DFT results

We ran r²SCAN on tetragonal B2Co2Ta (#139) and found that its volume is 9 Å³ per atom.

When monoclinic BiIn2SbTe4 (#10) is calculated with r²SCAN+rVV10, the volume is 32 Å³ per atom.